First-principles data

Task: estimate the DFT-PBEsol result for TaNbMoC2 (space group R3m).
Answer: C33 479.4 GPa, C44 142.8 GPa, Drude ħω_p (rms average over x, y and z) 5.660 eV, basal-plane Drude plasma energy ħω_p 5.264 eV, c-axis Drude plasma frequency 6.379 eV and orientation-averaged ρλ product 8.687 10⁻¹⁶ Ω m²

Task: estimate the r2SCAN+rVV10, for the best-conducting or the mean polarisation result for Sc₂RhBr₂ (scandium rhodium bromide) (space group P-3m1).
Answer: lowest plasmon excitation energy (polarization-averaged or polarized along the best-conducting direction) 16.93 eV

Q: What does r2SCAN+rVV10 give for CsCoTiO₄ (cesium cobalt titanium oxide) (space group Pmmn)?
A: The calculated smallest direct gap is 1.44 eV.

Task: estimate the phonons alone in r2SCAN, at 300 K result for KB6 (space group Pm-3m).
Answer: electron mean free path λ at 300 K (r2SCAN) 25.3 nm

Q: What does r2SCAN+rVV10 give for Na2Mg3C6Cl8 (space group P-3m1)?
A: The bulk modulus K is 50 GPa.

Q: What does phonons alone in r2SCAN, at 300 K give for LiPdPtZn (space group F-43m)?
A: The electron mean free path λ at 300 K (r2SCAN) is 39.7 nm.

Task: estimate the DFT-r2SCAN result for CsCaYF₆ (cesium calcium yttrium fluoride) (space group F-43m).
Answer: mass density 3.54 g cm⁻³ and E_coh per atom 5.37 eV per atom

Task: estimate the DFT-r2SCAN result for Lu₃HgC (lutetium mercury carbide) (space group Pm-3m).
Answer: mass density 11.53 g cm⁻³, energy relative to the most stable decomposition products -49 meV/atom, E_coh per atom 4.76 eV per atom and DOS at E_F 0.71 per eV per atom

Q: What does DFT-PBEsol give for TaNbC2 (space group P-6m2) (+4.5% shear strain between [11-20] and [1-100])?
A: The mean nearest-neighbor separation is 2.242 angstrom, the shortest C–neighbor distance in the first coordination shell is 2.240 angstrom and the distance from C to its farthest first-shell neighbor is 2.273 angstrom.

Q: What does DFT-HSE06 give for Sr₂HgWO₆ (strontium mercury tungsten oxide) (space group I4/m)?
A: The calculated smallest direct gap is 3.29 eV.

Task: estimate the DFT-PBE result for EuPdTl₂ intermetallic (space group Cmcm).
Answer: ΔE_f -0.44 eV per atom

Task: estimate the DFT-PBE result for Cs₂SnTe₃ (cesium tin telluride) (space group Cmcm).
Answer: magnetization M 0.00 μB/atom

Q: What does DFT-r2SCAN give for K₂BiTaO₆ (potassium bismuth tantalum oxide) (space group R-3m) (gap: HSE06, wavelength: 589, thickness: 500)?
A: The calculated Kane energy at the minimum direct band gap is 0.06 eV.

Q: What does DFT-HSE06 give for RaCu₄SnSe₄ (radium copper tin selenide) (space group Amm2)?
A: The calculated smallest direct gap is 1.33 eV, the mass density is 6.53 g cm⁻³ and the energy relative to the most stable decomposition products is 41 meV/atom.

Q: What does DFT-HSE06 give for Lu2O2(SeO3) (space group Cc)?
A: The magnetization M is 0.00 μB/atom.

Q: What does the learned potential PET-MAD, at its own relaxed structure and not DFT's give for RuReO₄ (ruthenium rhenium oxide) (space group I4₁md)?
A: The V_0 (MLIP-relaxed structure) is 10.73 Å^3/atom, the MLIP formation energy (MLIP-relaxed structures) is -1.421 eV per atom and the ΔE_MLIP vs. competing phases (all phases MLIP-relaxed) is 47 meV/atom.

Task: estimate the DFT-r2SCAN result for Ni₂CdIn₈ intermetallic (space group Cmmm).
Answer: solar absorptivity of a planar surface 34 %, plasmonic figure of merit −ε′/ε″ at 633 nm 0.45, reflectivity at 633 nm 67 %, daylight transmittance at a film thickness of 10 nm 17 %, reflectance difference between polarizations at 633 nm 13 points and mean imaginary relative permittivity ε″ due to interband transitions in the 800–2500 nm range 42.8

Q: What does r2SCAN+rVV10 give for HgIn2Se2 (space group R-3m)?
A: The mass density is 6.35 g cm⁻³ and the E_coh per atom is 2.72 eV per atom.

Q: What does r2SCAN+rVV10 give for Rb2AgVSe4 (space group Fddd) (remark: without LO-TO splitting)?
A: The highest optical phonon frequency at Γ is 370 cm⁻¹.

Task: estimate the DFT-PBE result for YH (yttrium hydride) (space group P-3m1).
Answer: maximum atomic magnetic moment μ_max 0.38 μB, saturation magnetization 0.00 T, abs((N_↑ − N_↓)/(N_↑ + N_↓)) at E_F 0.0 % and magnetic energy difference ΔE = E_other − E_FM (lowest-energy other order) -2.6 meV per magnetic atom

Task: estimate the DD-r2SCANH result for CaC₄O₄ (space group C2/m).
Answer: calculated bandgap energy 5.42 eV

Task: estimate the GW (G₀W₀@r2SCAN) result for Sr₅Sn₂P₆ (strontium tin phosphide) (space group Pbam) (start: r²SCAN).
Answer: calculated bandgap energy 1.24 eV

Q: What does DFT-r2SCAN give for Ac₂RuPd intermetallic (space group Fm-3m)?
A: The cell volume per atom is 26.0 Å^3/atom.

In the lab, V2N (P-31m) shows a density of 5.99 g/cm³ (specific gravity).
Task: estimate the DFT-PBE result for hexagonal V₂N.
Answer: mass density 6.12 g cm⁻³, E_coh per atom 6.32 eV per atom and DOS at E_F 0.56 per eV per atom